Simulation summary

| Compound | Space group | Method | Volume of the unit cell (hexagonal axes, 48 atoms) [Å³] |
|---|---|---|---|
| In5Ga3P4As4 | R3m | DFT-r2SCAN | 1199 |